r2SCAN meta-GGA gives K₂AgAlH₆ (I4/mmm) an effective hole mass parallel to the ab plane of 0.40 m_e and an effective hole mass along the crystallographic c axis of 0.45 m_e.

r2SCAN meta-GGA gives ν-SmBO₃ (300 K) a heat-carrier mean free path (median) of 20 nm, a median group velocity vg of the heat carriers of 2.8 km s⁻¹ and a median heat-carrier lifetime of 6.1 ps.

r2SCAN+rVV10 predicts that C₃₂H₂₂As₂N₄O₂ (P1̄) has a per-atom electron population of the occupied As(4p) states of 1.9, an As 4p-band center vs. VBM (occupied states) of -4.58 eV, a per-atom electron population of the occupied O(2p) states of 4.9, an O 2p-band center vs. VBM (occupied states) of -2.28 eV, a per-atom electron population of the occupied N(2p) states of 3.6 and a N 2p-band center vs. VBM (occupied states) of -3.16 eV.

r2SCAN + spin-orbit coupling gives electrons in BiCuO2 (C2/m) (remark: The undoped crystal's own electrons and holes change the coefficient by 10 μV/K or more up to 10¹⁸ per cm³ at 900 K, and the second set's often at heavier doping and lower temperature too. Those values hang on the gap, and on giving electrons and holes the same relaxation time. r2SCAN usually makes a gap too narrow. HSE06 gives these bands a gap of 1.86 eV) a Seebeck coefficient at 900 K and a carrier concentration of 1e+18 cm⁻³ of -477 μV/K, a Seebeck coefficient at 900 K and a carrier concentration of 1e+19 cm⁻³ of -333 μV/K and a Seebeck coefficient at 900 K and a carrier concentration of 1e+20 cm⁻³ of -154 μV/K.

GFN1-xTB (tight binding) gives a neutral vacant Si site (Va_Si) (site 1 of 5) in SnSi₅CGe₅ (Pmm2) (48-atom supercell) a N(E) within ~0.4 eV of EF of 0.249 states/eV per atom.

r2SCAN meta-GGA predicts that La₈PdAl₂ (C2/m) (remark: metallic, and in good metals electrons carry most of the heat) has a B/G of 2.67, a longitudinal wave velocity of 3.03 km s⁻¹, a transverse sound velocity of 1.51 km s⁻¹, a Debye sound velocity vD of 1.70 km s⁻¹, a θ_Debye of 161 K and a minimum lattice thermal conductivity of 0.34 W/m·K.

r2SCAN meta-GGA gives Fe2HfSn (Fm-3m) a largest sphere-integrated spin magnetic moment of 2.17 Bohr magnetons.

HSE06 hybrid DFT gives a F interstitial defect (Fᵢ) in a-O₆₀Al₄₀ (mean value for the sites sampled) (remark: this method failed its lab check; a learned potential made the glass) a (1-/0) CTL above the VBM of 0.90 eV and a (1-/0) CTL below the CBM of 4.57 eV.

r2SCAN meta-GGA predicts that FeNiPd₄ (C2/m) has a calculated energy gap of 0.0 eV.

r2SCAN+rVV10 gives the (001) facet of Sc₄Hf₉S₂₄ (C2/m) a surface energy σ of 0.3 J/m².

r2SCAN meta-GGA gives Sr₂ZnGa₃Ge₄ (P4̄m2) a Vzz(Sr) of 0.05 ×10²¹ V/m², an asymmetry parameter of the electric field gradient at Sr of 0.19, a size of the Sr NMR quadrupolar coupling CQ of 0.365 MHz, a highest-frequency Sr NQR line of 0.061 MHz, a Vzz(Zn) of -0.67 ×10²¹ V/m² and an asymmetry parameter of the electric field gradient at Zn of 0.00.

r2SCAN meta-GGA gives Mg₄Pt₂In₃ (C2/m) a shear modulus μ of 33.9 GPa, a modulus of elasticity in tension of 87.7 GPa, a Poisson's ratio ν of 0.29, a crystal density of 7.66 g/cc, an incompressibility K of 66.8 GPa and an A^U of 1.3.

DFT (PBEsol) gives rock-salt BaO (Fm-3m) (-2.4% biaxial strain in the (001) plane) a total energy per atom referenced to zero strain of 12.31 meV per atom and an average in-plane stress (tensile positive) of -4.220 GPa.

HSE06 hybrid DFT gives C on B's site next to a vacancy of B in BN (F-43m) a (0/1+) CTL above the VBM of 1.13 eV, a (0/1+) CTL below the CBM of 4.66 eV, a (1-/0) CTL above the VBM of 2.29 eV, a (1-/0) CTL below the CBM of 3.50 eV, a (2-/1-) CTL above the VBM of 3.00 eV and a (2-/1-) CTL below the CBM of 2.79 eV.

vdW-DF-cx gives KAuH2 (Immm) a lowest zone-center optical phonon frequency (negative if imaginary) of -56.83 1/cm.

r2SCAN meta-GGA predicts that MgZr₄O₉ (C2/m) has an elastic stiffness C44 of 83.0 GPa, an elastic stiffness C55 of 96.8 GPa, an elastic stiffness C66 of 71.3 GPa, an elastic stiffness C15 of -21.1 GPa, an elastic stiffness C25 of -29.0 GPa and an elastic stiffness C35 of 15.2 GPa.

r2SCAN meta-GGA gives Li₃TaSSe₃ (R3m) a lowest zone-center optical phonon frequency (negative if imaginary) of 56.27 1/cm, an average lattice thermal conductivity at 300 K of 1.976 W/m·K, a phonon thermal conductivity κph in the plane normal to c at 300 K of 1.806 W/m·K, a c-axis lattice thermal conductivity at 300 K of 2.315 W/m·K and an average κL at 300 K (isotopically pure) of 1.988 W/m·K.

r2SCAN+U predicts that FeVO₄ (I4̄) has a site-averaged Fe spin moment (incl. induced contributions) of 5 Bohr magnetons.

r2SCAN+U+rVV10 gives In₂Cr₃F₈ (P1̄) a Vzz(In) of -10.0 ×10²¹ V/m², an asymmetry parameter of the electric field gradient at In of 0.17, a size of the In NMR quadrupolar coupling CQ of 187 MHz and a highest-frequency In NQR line of 31.1 MHz.

r2SCAN with HSE06 band edges predicts that a N atom occupying an O lattice site (N_O) in monoclinic Bi₄Ti₃O₁₂ (2a position (0.36, 0.48, 1.0), optimal growth conditions for forming this defect) has a formation energy (charge +3, Fermi level at VBM) of 0.40 eV, a formation energy (charge +2, Fermi level at VBM) of 1.29 eV, a formation energy (charge 0, Fermi level at VBM) of 3.55 eV and a formation energy (charge -1, Fermi level at VBM) of 4.66 eV.

r2SCAN meta-GGA gives HfZrCr₂Mo₂ (Imm2) a N(E) within ~0.4 eV of EF of 0.655 states/eV per atom, a highest Gamma-point phonon wavenumber of the calculated cell of 338.5 1/cm and a ΔH_mix relative to HfZrCr₄ (F4̄3m) and HfZrMo₄ (F4̄3m) of 21.41 meV per atom.

MACE-MPA-0 (machine-learned potential) gives Be₂Sn₂P₂BiSb (P1) a ΔH_mix relative to BeSnPBi (Cc) and BeSnPSb (Cc) of 2.331 meV per atom.

r2SCAN meta-GGA predicts that CuFeSe₂ (P4̄2m) has an electron DOS mass mde of 2.9 m_e, an effective DOS Nc (T = 300 K) of 1.3e+20 cm^-3, an energy of the next same-spin conduction band above the lowest conduction band of 0.00 eV, a hole mass of 0.69 m_e, a density-of-states mass md* for holes of 0.63 m_e and an effective valence band density of states (300 K) of 1.3e+19 cm^-3.

r2SCAN+rVV10 gives Im-3m Mo(111) on R-3m CdCl2(0001) (remark: this method failed a lab check: work of separation) a work per unit area to separate the interface into two free surfaces of 0.479 J/m².